Q: What does r²SCAN0 give for calcite-type AlBO3 (space group R-3c)?
A: The calculated band gap is 9.41 eV.